Simulation summary

r2SCAN+rVV10 gives S6Sn2Ta (R-3) a DOS within ~0.2 eV of EF of 0.222 states/eV per atom.